Simulation summary

Q: What does r²SCAN give for kesterite Ag2ZnGeSe4 (T/K = 300)?
A: The lattice thermal conductivity is 0.56 W/(m K), the isotopically pure lattice thermal conductivity is 0.57 W/(m K), the lattice thermal conductivity in 100 nm grains is 0.51 W/(m K), the lattice thermal diffusivity is 0.35 mm²/s, the isochoric heat capacity is 1.60 MJ/(m³ K) and the heat capacity weighted anharmonic linewidth percent of frequency is 5.9.

Q: What does r2SCAN+rVV10 give for Sc4Bi3Sb in P2/c?
A: The plasma frequency is 2.45 eV, the rms Fermi velocity is 6.28 ×10⁵ m/s, the resistivity times mean free path is 53.6 ×10⁻¹⁶ Ω m², the lowest plasma frequency is 2.39 eV, the highest plasma frequency is 2.56 eV and the resistivity times mean free path along best axis is 49.4 ×10⁻¹⁶ Ω m².

Task: estimate the r²SCAN result for Pr2Te4O11 in C2/c.
Answer: nearest neighbours (Te–O) 1.84 Å and nearest neighbours (Pr–O) 2.40 Å

Q: What does r2SCAN+rVV10 give for Na2Ce2USe6 in C2/m?
A: The nearest neighbours (U–Se) is 2.83 Å, the nearest neighbours (Ce–Se) is 2.96 Å and the nearest neighbours (Na–Se) is 3.02 Å.